Simulation summary

## Ba3FeSb2O6 [C2/m]
DFT-HSE06 results
maximum absolute site-projected moment within Fe spheres: 3.41 Bohr magnetons

## ordered NbSe1.5S0.5 [P3m1, #156]
DFT-HSE06 results
maximum absolute site-projected moment within Nb spheres: 0.59 Bohr magnetons

## MgZrV2O6 [P1, #1]
DFT-HSE06 results
maximum absolute site-projected moment within V spheres: 1.52 Bohr magnetons

## NH4NaNi3(P2O7)2·2H2O [C2/c, #15]
DFT-HSE06 results
maximum absolute site-projected moment within Ni spheres: 1.75 Bohr magnetons

## weberite-type Ag2NiCrF7
DFT-HSE06 results
maximum absolute site-projected moment within Cr spheres: 2.41 Bohr magnetons
maximum absolute site-projected moment within Ni spheres: 1.76 Bohr magnetons

## CsFe(HPO4)F2 [C222_1, #20]
DFT-HSE06 results
maximum absolute site-projected moment within Fe spheres: 4.09 Bohr magnetons

## KYbSiS4 [P21]
DFT-HSE06 results
maximum absolute site-projected moment within Yb spheres: 0.96 Bohr magnetons

## C10H12CuN4O4 [P2_1/c, #14]
DFT-HSE06 results
maximum absolute site-projected moment within Cu spheres: 0.72 Bohr magnetons

## Ni(NH3)2C2O4 [C2/c, #15]
DFT-HSE06 results
maximum absolute site-projected moment within Ni spheres: 1.71 Bohr magnetons

## NiCoSnF6 [P312, #149]
DFT-HSE06 results
maximum absolute site-projected moment within Co spheres: 2.66 Bohr magnetons
maximum absolute site-projected moment within Ni spheres: 1.76 Bohr magnetons

## CsCeF6 [P4_2/m, #84]
DFT-HSE06 results
maximum absolute site-projected moment within F spheres: 0.49 Bohr magnetons

## Mn3TiSb2(PO4)6 [P1, #1]
DFT-HSE06 results
maximum absolute site-projected moment within Mn spheres: 4.16 Bohr magnetons